Calculated properties

Ca₂Ru₂Ga₃ in C2/m, No. 12 by r²SCAN -> occupation n_4d per Ru atom 7.7, mean energy of the filled ruthenium 4d states measured from the Fermi level -1.79 eV, occupation n_4s per Ga atom 1.2, mean energy of the filled gallium 4s states measured from the Fermi level -6.51 eV, occupation n_4p per Ga atom 2.3, mean energy of the filled gallium 4p states measured from the Fermi level -2.78 eV
La₂HfO₅ in Cmcm, No. 63 by r²SCAN -> Fröhlich coupling constant α for electrons 2.22, polaronic binding energy of a conduction electron 156 meV, polaron-renormalized electron effective mass 0.94 m0, Fröhlich electron-phonon coupling parameter for holes 4.62, hole polaron binding energy 339 meV, average longitudinal optical (LO) phonon energy 68 meV
KOCN (potassium isocyanate) in R3m, No. 160 by r²SCAN -> ⟨q_Bader⟩(K) 0.89 e, ⟨q_Bader⟩(C) 1.95 e, ⟨q_Bader⟩(O) -1.32 e, ⟨q_Bader⟩(N) -1.52 e
Cs₄LaPm₃Se₈ in R3̄m, No. 166 by r²SCAN+rVV10 -> energy above the convex hull 2 meV/atom, volumetric mass density 5.27 g/cm^3
Sr₂OIBr in Ima2, No. 46, (100) plane strained biaxially by +0.75% by r²SCAN -> distance from bromine to the furthest atom in its first coordination sphere 3.213 Å
ordered Cs₀.₅K₀.₅EuI₃ in Amm2, No. 38 by HSE06 -> theoretical bandgap 3.31 eV
Sr₂TaN₃ in C2/c, No. 15, point defect V_Ta by HSE06 -> transition level ε(1-/2-) measured from the VBM 2.82 eV, transition level ε(1-/2-) measured down from the CBM 0.70 eV
Sr₃Ti₂SnO₉ in P3̄m1, No. 164, -2.4% axial strain in the [112̄0] direction by r²SCAN -> minimum optical phonon frequency ω_min at the Γ point (imaginary modes negative) 41.43 1/cm, direction-averaged optical dielectric constant 4.822, n∞ (orientational average) 2.196
Na3LaS3 in R-3 by r²SCAN+rVV10 shifted to the HSE06 gap -> photon energy hν at the 1 per micron onset of direct absorption 4.16 eV, theoretical E_onset − Eg 0.03 eV, photon energy hν at the 10 per micron onset of direct absorption 4.44 eV, absorption coefficient at 589 nm from direct transitions 0.00 per μm, photovoltaic efficiency limit of a 0.5 μm film from direct optical transitions 0.0 %
CrV2Se4S2 in P3m1 by r²SCAN+rVV10 -> Cr 3d partial density of states at the Fermi level per eV per Cr atom 1.12, V 3d partial density of states at the Fermi level per eV per V atom 0.096, Se 4p partial density of states at the Fermi level per eV per Se atom 0.023, S 3p partial density of states at the Fermi level per eV per S atom 0.37
Bi₃Se₄ in R3̄m, No. 166, -3% (0001) biaxial strain, out-of-plane dimension fixed by r²SCAN+D3(BJ) -> density of electronic states g(E) within roughly 0.2 eV on either side of the Fermi level 0.453 states/eV per atom, strain energy Es 19.83 meV/atom, mean in-plane normal stress in the tension-positive convention -3.665 GPa
CuMnSe₂ in P4̄2m, No. 111 by r²SCAN -> μ_0M_s 0.52 T, electron spin polarisation at εF 100 %
Ag₂ZnGeS₄ in I4̄2m, No. 121 by GGA-PBEsol -> C33 101.9 GPa, C44 29.25 GPa, maximum phonon frequency at Γ (simulation cell) 367.1 1/cm, Poisson's ratio (Voigt–Reuss–Hill average) 0.359, vL (polycrystal) 4.549 km s⁻¹, transverse acoustic velocity vT in polycrystalline form 2.133 km s⁻¹
Be₂PdSe₃ in P4₂/mmc, No. 131 by r²SCAN -> V/N 18.7 Å³ per atom
Sr₃MoO₆ in P2₁/c, No. 14 by r²SCAN -> average electron effective mass 1.20 m0
SmSnF₇ in P2₁/c, No. 14, 600 K by r²SCAN -> median mean free path of heat carriers 10 nm, median phonon group velocity (heat-carrying modes) 2.7 km s⁻¹, median relaxation time τ of the heat carriers 3.8 ps